First-principles data

1. BaSrAuN (R3m): hybrid DFT (HSE06) calculated band-gap energy 1.26 eV
2. Cs6US6 (R-3): r2SCAN+rVV10 calculated band-gap energy 1.24 eV
3. CsNaAg2Se2 (P-3m1): hybrid DFT (HSE06) calculated band-gap energy 1.15 eV
4. PdP2 (Pa-3): DFT (r2SCAN) calculated band-gap energy 0.17 eV; vs lab value: PdP2 (C2/c): band gap 0.65 eV
5. Cs2Pb3Br8 (C2/m): hybrid DFT (HSE06) calculated band-gap energy 3.91 eV
6. Ti3ReAu2 (P4/mmm): HISS calculated band-gap energy 0.00 eV
7. C7H6AgN5 (P21/c): hybrid DFT (HSE06) calculated band-gap energy 3.86 eV
8. YTeCl (Pnma): hybrid DFT (HSE06) calculated band-gap energy 2.44 eV
9. Mg2Cd2STe3 (Cm), under 0.5 GPa: hybrid DFT (HSE06) calculated band-gap energy 2.08 eV
10. HfAuGa (F-43m): DFT-PBEsol calculated band-gap energy 0.57 eV
11. CuAu-I InAlAs2: HSEsol calculated band-gap energy 1.53 eV
12. AgCdVO4 (Cmcm): hybrid DFT (HSE06) calculated band-gap energy 3.31 eV
13. Ba2PtPd (P21/m), (100) surface, 17.1 Å film: hybrid DFT (HSE06) calculated band-gap energy 0.00 eV
14. Hf3Si (I4/mmm): DFT (r2SCAN) calculated band-gap energy 0.00 eV
15. C15H11NO4 (P-1): hybrid DFT (HSE06) calculated band-gap energy 3.68 eV
16. Sr2AgSc2Ge2VO12 (C2/c): DFT (r2SCAN) calculated band-gap energy 2.31 eV
17. LaIrO5 (P-1): hybrid DFT (HSE06) calculated band-gap energy 1.07 eV
18. CeCuHf2N4 (Cmcm): hybrid DFT (HSE06) calculated band-gap energy 0.00 eV
19. C16H18OS (P-1): hybrid DFT (HSE06) calculated band-gap energy 4.82 eV
20. CaCrO4 (I41/a): DFT (r2SCAN) calculated band-gap energy 2.45 eV
21. Na2Pb3PuSe6 (C2/m): hybrid DFT (HSE06) calculated band-gap energy 0.82 eV
22. Na2PH (I4mm), constrained to the Na2AsH lattice: MS2 calculated band-gap energy 1.76 eV
23. 3C-SiC, +2% biaxial strain parallel to (111): GLLB-SC calculated band-gap energy 2.34 eV; vs lab value: unstrained SiC (beta, F-43m): band gap 2.4 eV
24. Ba2CuHfSe5 (Cmc21): hybrid DFT (HSE06) calculated band-gap energy 0.00 eV
25. orthorhombic TcF6: hybrid DFT (HSE06) calculated band-gap energy 1.78 eV
26. NbV6W2 (P-1): DFT (r2SCAN) calculated band-gap energy 0.00 eV
27. Ca3Al2N4 (C2/m): hybrid DFT (HSE06) calculated band-gap energy 2.47 eV
28. Ba2CuTaO6 (Fm-3m): DFT (r2SCAN) calculated band-gap energy 0.91 eV
29. B2S2O9 (C2), +0.5% biaxial strain parallel to (001): HSE06+D3 calculated band-gap energy 9.28 eV
30. Sb4Al3P6As (R3m): hybrid DFT (HSE06) calculated band-gap energy 0.00 eV
31. MgAg2GeTe4 (Fmm2): PBEsol+D3 calculated band-gap energy 0.00 eV
32. Cs2Pt(CN)4 (Imma): hybrid DFT (HSE06) calculated band-gap energy 3.99 eV